First-principles data

Cu2C4N2H4SI2 (space group P-1)
functional: r2SCAN+rVV10 shifted to the HSE06 gap
theoretical onset above band gap: 0.11 eV
onset of direct absorption at 10 per μm: 2.28 eV
direct absorption at 589 nm: 1.2 per μm
efficiency of an ideal solar cell 0.5 μm thick by direct absorption: 20.2 %

Hf6MnSn2 (space group P-62m), Bi substituting for Sn, substituted fraction x = 1/6
functional: TM
remark: doubtful: it includes the strain energy of another functional's geometry
substitution energy: 0.67 eV

ZnBeO2 (space group I-42d)
functional: r²SCAN
strongest Raman line: 570 cm-1
strongest Raman line percent of area: 71
strongest Raman line efficiency: 75 ×10⁻⁹ per cm per sr
total Raman efficiency: 110 ×10⁻⁹ per cm per sr
mean electronic permittivity: 3.57

Sc2Ni12P7 (space group P-6)
functional: r²SCAN
plasma frequency: 1.80 eV
rms Fermi velocity: 1.70 ×10⁵ m/s
resistivity times mean free path: 28.8 ×10⁻¹⁶ Ω m²
lowest plasma frequency: 1.13 eV
highest plasma frequency: 2.67 eV
resistivity times mean free path along best axis: 14.2 ×10⁻¹⁶ Ω m²

Cu2NiSiS4 (space group Fmm2)
functional: r²SCAN
shear modulus: 37 GPa
Young's modulus: 97 GPa

Ga4NP2As (space group Pmm2)
functional: HSE
energy of formation: -0.32 eV per atom

Pd2SnSi (space group P21/m)
functional: r²SCAN
mean Bader charge (Pd): -0.63 e
mean Bader charge (Sn): 0.53 e
mean Bader charge (Si): 0.72 e

tetragonal KN3 (space group I4/mcm)
functional: evGW0@PBEsol
theoretical smallest direct gap: 7.616 eV

Lu4Si3GeO14 (space group R-3m)
functional: MS-B86bl
hole mass (harmonic mean over directions): 1.425 m_e
median energy of the optical transitions: 10.92 eV

UB2O6 (space group C2/c), holes
functional: HSE06 with spin–orbit coupling
Seebeck coefficient at 600 K (doping 1e+18 per cm³): 770 μV/K
Seebeck coefficient at 600 K (doping 1e+19 per cm³): 571 μV/K
Seebeck coefficient at 600 K (doping 1e+20 per cm³): 374 μV/K
Seebeck coefficient at 600 K (doping 1e+21 per cm³): 182 μV/K

AgZn2Al (space group R-3m)
functional: r²SCAN
colour CIELAB (L*): 93
colour CIELAB (a*): -1
colour CIELAB (b*): 1
colour CIELAB (C*): 1

ScRuPdIn (space group F-43m)
functional: r²SCAN
bulk modulus: 153 GPa